MnNbSi2 (P21) | DFT (r2SCAN) (remark: another spin order may be lower) | M_tot per f.u.: 2.14 Bohr magnetons
Cu4Ge4La3 (Immm) | DFT (r2SCAN) | M_tot per f.u.: 0.00 Bohr magnetons
AlCo3Cu4 (P3m1) | DFT-PBEsol (remark: another spin order may be lower) | M_tot per f.u.: 4.76 Bohr magnetons
Ba5CrO15Ti4 (Cmmm) | DFT (r2SCAN) (remark: another spin order may be lower) | M_tot per f.u.: 2.05 Bohr magnetons
CrMnSi4 (F222) | DFT (r2SCAN) | M_tot per f.u.: 0.00 Bohr magnetons
GeS6Zn4 (I-42d) | hybrid DFT (HSE06) | M_tot per f.u.: 0.00 Bohr magnetons
Ag2CdGeS4 (Pna21) | hybrid DFT (HSE06) | M_tot per f.u.: 0.00 Bohr magnetons
T′-CuEu2O4 | DFT-PBEsol (remark: other calculations of this phase find no net moment) | M_tot per f.u.: 11.84 Bohr magnetons
CsVO3 (Pbcm) | DFT (r2SCAN) | M_tot per f.u.: 0.00 Bohr magnetons
GaZr3N2 (P63/mmc) | DFT (r2SCAN) | M_tot per f.u.: 0.00 Bohr magnetons
F6Hg2Mn2O (Fd-3m) | DFT (r2SCAN) (remark: the magnetic order is undecided) | M_tot per f.u.: 9.27 Bohr magnetons
Pb3S4Ta2 (R-3m) | r2SCAN+rVV10 | M_tot per f.u.: 0.00 Bohr magnetons
GeHScV (I4/mmm) | DFT (r2SCAN) | M_tot per f.u.: 0.00 Bohr magnetons
Au2BaS4Sn (I222) | r2SCAN+rVV10 | M_tot per f.u.: 0.00 Bohr magnetons
Mn2SSe (P3m1) | rSCAN (remark: not the ground state) | M_tot per f.u.: 10.00 Bohr magnetons
O4Sc2Sn (Pnma) | r2SCAN+rVV10 | M_tot per f.u.: 0.00 Bohr magnetons
F6Hg2Ta (P-31c) | r2SCAN+rVV10 | M_tot per f.u.: 0.00 Bohr magnetons
Cr3MnSe8 (R-3m) | r2SCAN+rVV10 | M_tot per f.u.: 9.98 Bohr magnetons
BaN4V2 (I-4) | DFT (r2SCAN) | M_tot per f.u.: 0.00 Bohr magnetons
Ce2O2S (P-3m1) | DFT (r2SCAN) | M_tot per f.u.: 2.0 Bohr magnetons
PdGeSb (P213) | DFT (r2SCAN) | M_tot per f.u.: 0.00 Bohr magnetons
Cu3TiZr2 (P4/mmm) | DFT-PBEsol | M_tot per f.u.: 0.20 Bohr magnetons
Co2N2U (I41/amd) | DFT (r2SCAN) (remark: the magnetic order is undecided) | M_tot per f.u.: 2.03 Bohr magnetons
CaAg4O3 (P-1) | DFT (r2SCAN) | M_tot per f.u.: 0.00 Bohr magnetons
Mn2Ni5Ge (P4/mmm) | DFT (r2SCAN) | M_tot per f.u.: 9.81 Bohr magnetons
Na3O5Ru (P3121) | DFT (r2SCAN) | M_tot per f.u.: 0.00 Bohr magnetons
PbSb4Te4 (P-3m1) | DFT (r2SCAN) | M_tot per f.u.: 0.00 Bohr magnetons
Be2Ga2Nb3Si2 (Immm) | DFT (r2SCAN) | M_tot per f.u.: 0.00 Bohr magnetons
AlBaBiGe (I4/mmm) | DFT-PBE | M_tot per f.u.: 0.00 Bohr magnetons
SrLaMn2O6 (I-42m) | r2SCAN+U | M_tot per f.u.: 7.0 Bohr magnetons
Cd7Gd3 (Cmmm) | DFT-PBEsol (remark: another spin order may be lower) | M_tot per f.u.: 21.59 Bohr magnetons
Al4CoMn3 (P4/mmm) | DFT (r2SCAN) | M_tot per f.u.: 2.30 Bohr magnetons